DFT results

Calculations on BaZnTe2O7 in Ama2 with BEEF-vdW yield a cell volume V (44 atoms) of 658.9 Å³.

Calculations on SiN in Cmc21 with DFT (PBE) yield a unit cell volume of 205.9 Å³ and a number of atoms in the cell of 16.

Calculations on Sb2Se2S in R-3m with HSE06+D3 yield a unit cell volume (hexagonal axes, 15 atoms) of 367.7 Å³ and a volume per atom of 24.51 Å³.

With MACE-MPA-0 (machine-learned potential), we obtain for Ti3Co4Zn in R-3m a unit cell volume (hexagonal axes) of 306.2 Å³ and a number of formula units Z of 3.

Calculations on TiNi3H in Pm-3m, no. 221 with r2SCAN meta-GGA yield a cell volume V of 48.35 Å³, a number of atoms in the cell of 5 and a volume per atom of 9.670 Å³.

With r2SCAN meta-GGA, we obtain for KLiGdF5 in P2_1/c, no. 14 a cell volume V (Z = 4) of 447.0 Å³ and a volume per atom of 13.97 Å³.

With r2SCAN meta-GGA, we obtain for monoclinic tungsten(VI) oxide in P2_1/c, no. 14 a unit-cell volume of 429.1 Å³ and a number of atoms in the cell of 32.

With r2SCAN meta-GGA, we obtain for LaIrPd in Imma, no. 74 a cell volume V (12 atoms) of 232.0 Å³.

With r²SCAN+rVV10, we obtain for MgCd4Te5 in R3m, no. 160 a volume of the conventional unit cell (hexagonal axes) of 1032 Å³ and a number of formula units Z of 3.

Calculations on Rb5NaSOTe in P4mm with TM yield a unit-cell volume of 372.9 Å³, a number of formula units Z of 1 and a volume per atom of 41.43 Å³.

With rev-vdW-DF2, we obtain for ScBN2 in P-6m2, no. 187 a unit cell volume (4 atoms) of 60.74 Å³.

With PET-OMat-S (machine-learned potential), we obtain for Ti2WCo3AlGe2 in Pm, no. 6 a conventional cell volume of 123.6 Å³ and a number of atoms in the cell of 9.

With PBE+D3(BJ), we obtain for Bi2Sb2STeSe4 in Pm, no. 6 a unit cell volume of 278.0 Å³ and a number of formula units Z of 1.

With rVV10, we obtain for C20H8N2S4 in P2_1, no. 4 a cell volume of 802.9 Å³ and a number of formula units Z of 2.

Calculations on SrS3 in P-421m with r2SCAN meta-GGA yield a unit cell volume of 180.7 Å³ and a number of formula units Z of 2.

Calculations on K2Mg2PSb in P4mm, no. 99 with vdW-DF-C09 yield a unit cell volume of 166.9 Å³ and a number of formula units Z of 1.

With PBE+U, we obtain for LiBaNiF6 in P-31c, no. 163 a cell volume V (18 atoms) of 269.6 Å³.

Calculations on Li3MgCd2P3 in Imm2, no. 44 with DFT (PBEsol) yield a volume of the conventional unit cell of 326.2 Å³ and a number of atoms in the cell of 18.

With r2SCAN meta-GGA, we obtain for Ni2CuAl in I4/mmm, no. 139 a volume of the unit cell of 89.99 Å³, a number of atoms in the cell of 8 and a volume per atom of 11.25 Å³.

With PET-OMat-S (machine-learned potential), we obtain for LaAuZnBi2 in P3m1, no. 156 a unit cell volume of 153.5 Å³ and a number of atoms in the cell of 5.

With SevenNet-0 (machine-learned potential), we obtain for Ti4InSiC2 in P-6m2 a unit-cell volume of 112.5 Å³, a number of formula units Z of 1 and a volume per atom of 14.06 Å³.

With rev-vdW-DF2, we obtain for HfRu2In in Fm-3m, no. 225 a unit cell volume (Z = 4) of 268.2 Å³ and a volume per atom of 16.76 Å³.

Calculations on MgTaF6 in Fm-3m, no. 225 with r2SCAN meta-GGA yield a unit cell volume of 493.7 Å³, a number of formula units Z of 4 and a volume per atom of 15.43 Å³.

Calculations on Ba3Au2Zn2P4 in P-3m1 with MACE-MPA-0 (machine-learned potential) yield a unit cell volume (Z = 1) of 270.9 Å³.